Calculated properties

Compound	Space group	Functional	Remark	Result
chalcopyrite ZnGeP2	I-42d	revPBE	-	unit cell volume 334.7 Å³; number of atoms in the cell 16
BaIn2O4	P21/c	PBE	-	unit cell volume (Z = 8) 858.5 Å³
cubic intermetallic ScCu4Sn	F-43m	optB88-vdW	-	unit cell volume 361.4 Å³; number of formula units Z 4; volume per atom 15.06 Å³
tetragonal intermetallic NiOsAl2	P4/mmm	vdW-DF-C09	-	unit cell volume 51.30 Å³; number of atoms in the cell 4
K2TiRuF6	Fm-3m	r2SCAN+D3(BJ)-ATM	doubtful	unit cell volume 623.4 Å³; number of formula units Z 4
orthorhombic LaLu3S4F4	Imm2	r2SCAN	-	unit cell volume (24 atoms) 406.0 Å³
tetragonal niobium molybdenum silicide (Nb4MoSi3)	I4/mcm	PBEsol	-	unit cell volume 490.9 Å³; number of atoms in the cell 32
monoclinic nickel silicide (NiSi)	C2/m	optB88-vdW	-	unit cell volume 196.8 Å³; number of formula units Z 8
monoclinic sodium cobalt oxide (Na3Co2O5)	P2_1/m	r2SCAN+U	-	unit cell volume (20 atoms) 195.4 Å³; volume per atom 9.770 Å³
orthorhombic calcium tungsten oxide (CaW2O6)	Pmn2_1	r2SCAN	-	unit cell volume (18 atoms) 226.3 Å³
monoclinic tungsten titanium oxide (WTiO4)	P2/c	MACE-MPA-0 (machine-learned potential)	doubtful: it relaxed to a cell whose proportions differ from the given one's by over 8%	unit cell volume 136.5 Å³; number of atoms in the cell 12; volume per atom 11.37 Å³
cubic lanthanum bismuth oxide (La3BiO)	Pm-3m	r2SCAN+rVV10	-	unit cell volume (Z = 1) 128.5 Å³